Simulation summary

| formula | space group | theory | remark | result |
|---|---|---|---|---|
| Bi2Ga3InNP | Pmm2 | PET-OMAD-S (machine-learned potential) | without LO-TO splitting | highest optical phonon frequency at Γ 493 cm⁻¹ |
| MnS4ScZn | Imma | r²SCAN | - | magnetic polarization J 0.34 T; spin polarization at the Fermi level 100 % |
| tetragonal MoO2(100) grown on MgTa2O6(101) | - | r2SCAN+rVV10 | this method failed a lab check: work of separation | work of separation (WoS) 1.93 J/m² |
| BrClCsInO3Te | P-1 | HSE06 | - | calculated band gap 4.41 eV |